DFT results

1. orthorhombic Sr3AgGa2 (space group Cmmm): r2SCAN dNN(Sr–Ga) 3.32 Å, dNN(Sr–Ag) 3.36 Å
2. orthorhombic La2FeO5 (space group Pnma): r2SCAN+U dNN(Fe–O) 1.80 Å, dNN(La–O) 2.38 Å
3. triclinic AcHgH2F8 (space group P-1): r2SCAN dNN(H–F) 0.99 Å, dNN(Hg–F) 2.02 Å, dNN(Ac–F) 2.42 Å
4. Eu2Mg3H10 (space group C2/m): r2SCAN dNN(Mg–H) 1.85 Å, dNN(Eu–H) 2.42 Å
5. orthorhombic NbFe6Al5 (space group Immm): r2SCAN dNN(Fe–Al) 2.51 Å, dNN(Nb–Fe) 2.61 Å
6. Ti12Al3Si (space group Pmmm): r2SCAN dNN(Ti–Ti) 2.51 Å, dNN(Ti–Si) 2.79 Å, dNN(Ti–Al) 2.83 Å
7. monoclinic C16H12CdO5 (space group P2/c): r2SCAN+rVV10 dNN(H–O) 0.98 Å, dNN(H–C) 1.08 Å, dNN(C–O) 1.26 Å, dNN(C–C) 1.34 Å, dNN(Cd–O) 2.23 Å
8. tetragonal ScCu5Al2 (space group P4/mmm): r2SCAN dNN(Cu–Al) 2.54 Å, dNN(Cu–Cu) 2.54 Å, dNN(Sc–Cu) 2.66 Å
9. orthorhombic Na3B3O5(OH)2 (space group Pnma): r2SCAN dNN(H–O) 0.98 Å, dNN(B–O) 1.32 Å, dNN(Na–O) 2.35 Å
10. monoclinic CsKMnBr4 (space group P2_1/m): r2SCAN+U+rVV10 dNN(Mn–Br) 2.48 Å, dNN(K–Br) 3.30 Å, dNN(Cs–Br) 3.52 Å
11. SrMg2CrN4 (space group Pmn21): r2SCAN dNN(Cr–N) 1.72 Å, dNN(Mg–N) 2.07 Å, dNN(Sr–N) 2.48 Å
12. orthorhombic Sr2PtZn (space group Amm2): r2SCAN dNN(Pt–Zn) 2.56 Å, dNN(Sr–Zn) 3.17 Å, dNN(Sr–Pt) 3.21 Å
13. tetragonal TaPd5Zn4 (space group P4/mmm): r2SCAN dNN(Pd–Zn) 2.64 Å, dNN(Ta–Pd) 2.82 Å
14. Pd8Sn2Sb (space group Immm): r2SCAN dNN(Pd–Sn) 2.66 Å, dNN(Pd–Sb) 2.77 Å
15. Sc7Sn3 (space group Immm): r2SCAN dNN(Sc–Sn) 2.90 Å, dNN(Sc–Sc) 3.11 Å
16. tetragonal Zr2Ti2BiAs (space group I4mm): r2SCAN dNN(Ti–As) 2.71 Å, dNN(Zr–As) 2.80 Å, dNN(Ti–Bi) 2.90 Å
17. orthorhombic Ca6RuN5 (space group Cmcm): r2SCAN dNN(Ru–N) 1.85 Å, dNN(Ca–N) 2.40 Å
18. monoclinic BiAuO2 (space group P2_1/m): r2SCAN+rVV10 dNN(Au–O) 2.02 Å, dNN(Bi–O) 2.19 Å
19. Nb5MnRu10B4 (space group P4/m): r2SCAN dNN(Ru–B) 2.14 Å, dNN(Mn–Ru) 2.59 Å, dNN(Nb–Ru) 2.62 Å, dNN(Nb–B) 2.64 Å
20. monoclinic CuSnAsSe3 (space group P2_1/m): r2SCAN dNN(As–Se) 2.43 Å, dNN(Cu–Se) 2.43 Å, dNN(Sn–Se) 2.86 Å
21. orthorhombic EuPdPb2 (space group Cmcm): r2SCAN dNN(Pd–Pb) 2.87 Å, dNN(Eu–Pd) 3.17 Å
22. Ag3TaSe4 (space group P-43m): r2SCAN+rVV10 dNN(Ta–Se) 2.47 Å, dNN(Ag–Se) 2.61 Å
23. IrSn4 (space group Ccce): r2SCAN dNN(Ir–Sn) 2.76 Å
24. rhombohedral Ba6Pd2PtAg (space group R3): r2SCAN dNN(Ba–Pt) 3.13 Å, dNN(Ba–Pd) 3.20 Å, dNN(Ba–Ag) 3.38 Å